According to HSE06, Sr3AlO4F (I4/mcm) has a theoretical energy gap of 5.9 eV.
According to HSE06, As4Ga2MgSi (Ama2) has a theoretical energy gap of 0.8 eV.
At the SOGGA11 level, CdTe (P42/mnm) shows a theoretical energy gap of 1.7 eV. Experimentally, CdTe (F-43m) has a band gap of 1.5 eV (bulk).
At the r2SCAN+rVV10 level, La2Na3S6Sm (C2/m) (remark: 4f levels left out) shows a theoretical energy gap of 2.7 eV.
According to SG4, MgPbSe4Sn2 (P2/m) ([100]–[010] shear strain: +3.6%) has a theoretical energy gap of 0.0 eV.
According to HISS, ScInZr2C4 (Cmmm) has a theoretical energy gap of 0.0 eV.
At the PBE0 level, CaZn2As2 (P-3m1) (-2% biaxial strain in the (0001) plane) shows a theoretical energy gap of 2.0 eV.
According to HSE06, RhTaTe4 (Pmn2_1) has a theoretical energy gap of 0.0 eV.
According to HSE06, Hf2N2S (Immm) has a theoretical energy gap of 3.2 eV.
According to HSE06, AlAu2GaSe4 (I-42m) has a theoretical energy gap of 0.4 eV.
At the r2SCAN level, Pt4In (I4/m) shows a theoretical energy gap of 0.0 eV.
According to HSE06, MnIn2Zr2Se6 (C2/m) has a theoretical energy gap of 0.5 eV.